Calculated properties

compound & symmetry & case & method & result \\
\hline
Sc4Te4Se & C2/m & (001) surface, ending in Te over Sc and Te & r2SCAN+rVV10 & isotropic surface stress f (tensile positive) 0.4 N/m \\
Ag$_{2}$ZnI$_{4}$(010) slab & Pmn2$_{1}$ & terminated by Ag$_{2}$I$_{2}$ over Zn & r2SCAN+rVV10 & E − E$_{VBM}$ of occupied surface states 0.13 eV; isotropic surface stress f (tensile positive) 0.0 N/m \\
KPrTe$_{2}$ & R$\bar{3}$m & - & HSE06 & phonon thermal conductivity in the direction of highest conductivity at 300 K from HSE06 Boltzmann transport calculations 2.71 W/(m·K) \\
SiGe (15.625% Ge)/SiSn (6.25% Sn) heterostructure (substrate: Si$_{0.75}$Ge$_{0.25}$(001)) & - & - & HSE06 + spin-orbit coupling & E$_{c}$(second layer) - E$_{c}$(first layer) 0.0109 eV; E$_{v}$(first layer) - E$_{v}$(second layer) -0.0529 eV; computed band gap E$_{g}$ of the first layer 1.01 eV; computed band gap E$_{g}$ of the second layer 0.967 eV \\